Crystal, Symmetry, Case, Functional, Remark, Result
tetragonal sodium lanthanum double tungstate (NaLaW2O8), I-4, "gap: HSE06, wavelength: 589, thickness: 500", "r2SCAN with independent particles and HSE06's gap, where absorption reaches 1 per μm", "by direct transitions alone, 0.11 eV above the indirect gap", photon energy at α = 1 × 10⁴ cm⁻¹ 5.82 eV
rhombohedral TiGeO3, R-3, -, rev-vdW-DF2, -, exfoliation energy per unit area 11.8 meV/Å^2
hexagonal Ba3N, P6_3/mcm, -, "r2SCAN+D3, for the best-conducting or the mean polarisation", -, first plasmon energy Ep (best-conducting or mean polarisation) 1.94 eV
FrGeCl3, R3m, -, r2SCAN+rVV10, -, mean longitudinal optical phonon energy ħω_LO 24 meV; static dielectric constant ε0 in the Fröhlich polaron model 9.8
B2NP, P-4m2, +0.5% uniaxial strain along [001], HSE06@PBE, -, theoretical minimum direct energy gap 1.390 eV
orthorhombic LiYb2Pt2, Immm, -, r2SCAN, the magnetic order is undecided, net magnetization 0.08 Bohr magnetons per atom
orthorhombic MoCoP, Pnma, -, PBE, -, E_form -0.63 eV per atom
CaYSn6, Fm-3m, -, PBEsol with the coupling to phonons, -, Sommerfeld constant γ 15.57 mJ/(mol K²)